First-principles data

formula & space group & method & remark & result \\
\hline
rhombohedral Ca$_5$MgMn$_2$As$_2$F$_{10}$ & R$\bar{3}$m & r²SCAN+U & - & magnetic moment 0.00 μB/formula unit \\
monoclinic Sr$_6$ZrTi$_3$Tc$_2$O$_{18}$ & P2$_1$/c & r²SCAN+U & - & total spin moment 0.00 μB per formula unit \\
monoclinic CuMoO$_4$ & C2/c & r²SCAN+U & - & net moment per formula unit 1.00 μB \\
rhombohedral CsMg(N$_3$)$_3$ & R$\bar{3}$ & r2SCAN meta-GGA & - & magnetic moment 0.00 μB/formula unit \\
orthorhombic Li$_4$BeO$_3$ & Cccm & r2SCAN meta-GGA & - & net magnetic moment per f.u. 0.00 μ_B \\
orthorhombic ZnTi$_6$N$_4$ & Cmcm & r2SCAN meta-GGA & - & total magnetic moment 0.00 μB/formula unit \\
monoclinic La$_2$C$_2$Cl & C2/c & r2SCAN meta-GGA & - & magnetic moment 0.00 μB/formula unit \\
cubic Fe$_2$TiSi & Fm$\bar{3}$m & DFT (PBE) & - & net magnetic moment 0.00 μB/formula unit \\
Cr12O17S & P2/c & r²SCAN+U & - & total magnetic moment 0.00 μB/formula unit \\
triclinic V$_{48}$Ga$_{15}$BC$_{15}$N & P1 & r2SCAN meta-GGA & - & total spin moment 0.00 μB per formula unit \\
hexagonal CsVBr$_3$ & P6$_3$/mmc & DFT (PBEsol) & not the ground state & magnetic moment per formula unit 3.0 μB \\
rocksalt NpSb & - & WC & - & total magnetic moment per formula unit 3.92 μB \\
orthorhombic HfGe & Cmcm & r2SCAN meta-GGA & - & net magnetic moment 0.00 μB/formula unit \\
tetragonal In$_4$SbSe$_3$ & I4/mmm & r²SCAN+rVV10 & - & net moment per formula unit 0.00 μB \\
monoclinic Sc$_8$Fe$_2$Pd & C2/m & r2SCAN meta-GGA & - & total spin moment 0.00 μB per formula unit \\
cubic PuSn$_3$ & Pm$\bar{3}$m & r2SCAN meta-GGA & not the ground state & net moment 5.44 μB/formula unit \\
PtInAl & R-3m & DFT (PBEsol) & - & total spin moment per formula unit 0.00 μB \\
cubic CdSc$_2$O$_4$ & Fd$\bar{3}$m & DFT (PBE) & - & net magnetic moment 0.00 μB per formula unit \\
hexagonal Zr$_6$IrTe$_2$ & P$\bar{6}$2m & r2SCAN meta-GGA & - & total magnetization 0.00 μB per formula unit \\
trigonal Li$_2$Hf$_5$B$_8$ & P$\bar{3}$m1 & DFT (PBEsol) & - & net moment 0.00 μB/formula unit \\
Ruddlesden-Popper K$_3$Mn$_2$F$_7$ & - & r²SCAN+U & - & magnetic moment per formula unit 0.00 μB \\
hexagonal TiCoSi & P$\bar{6}$2m & r2SCAN meta-GGA & - & total spin moment per formula unit 0.00 μB \\
tetragonal Y$_2$H$_5$ & P4/mmm & r2SCAN meta-GGA & - & magnetic moment per formula unit 0.00 μB \\
YScMnNiIr & Pmn21 & r2SCAN meta-GGA & - & net moment per formula unit 0.00 μB \\